Simulation summary

Compound & Space group & Functional & Result \\
\hline
LiHfIrSn & F-43m & HSE06 hybrid DFT & second-order elastic constant C$_{44}$ 118.1 GPa; polycrystalline Poisson's ratio ν (Hill average) 0.267; polycrystalline P-wave velocity 4.726 km/s; transverse acoustic velocity v$_{T}$ in polycrystalline form 2.665 km/s; θ$_{D}$ from the mean sound velocity 347.6 K \\
CdBeGe$_{2}$P$_{4}$ & I$\bar{4}$, tetragonal & PET-OMAD-S (machine-learned potential) & second-order elastic constant C$_{44}$ 55.20 GPa; polycrystalline Poisson's ratio ν (Hill average) 0.271; polycrystalline P-wave velocity 5.749 km/s; transverse acoustic velocity v$_{T}$ in polycrystalline form 3.224 km/s; θ$_{D}$ from the mean sound velocity 396.3 K \\
AgMo$_{4}$ & I4/m, tetragonal & EAM (force field) & second-order elastic constant C$_{44}$ 100.5 GPa; polycrystalline Poisson's ratio ν (Hill average) 0.280; polycrystalline P-wave velocity 5.659 km/s; transverse acoustic velocity v$_{T}$ in polycrystalline form 3.130 km/s; θ$_{D}$ from the mean sound velocity 410.6 K \\
CaMgSbI & R-3m & MACE-MPA-0+D3(BJ) (machine-learned potential) & second-order elastic constant C$_{44}$ 6.59 GPa; polycrystalline Poisson's ratio ν (Hill average) 0.275 \\